[r2SCAN shifted to the HSE06 gap] SrCa3Ti4O12 in Pm, No. 6: photon energy at which the direct absorption coefficient reaches 1 μm⁻¹ = 3.99 eV, calculated absorption onset relative to the band gap = 0.13 eV, photon energy at which the direct absorption coefficient reaches 10 μm⁻¹ = 4.26 eV, direct-transition absorption coefficient α(589 nm) = 0.00 per μm, ideal PCE at 0.5 μm absorber thickness (direct transitions only) = 0.0 %
[r2SCAN] Y3CoZn2 in Pnma, No. 62: Y-4d N(E_F) per eV per Y atom = 0.77, Co-3d N(E_F) per eV per Co atom = 0.27, Zn-3d N(E_F) per eV per Zn atom = 0.015